compound & space group & method & real part of the dielectric function at 633 nm & absorptive part ε$_2$ of the complex permittivity for 633 nm light \\
\hline
CaGePRu$_2$ & I4mm & r²SCAN & 8.4 & 15 \\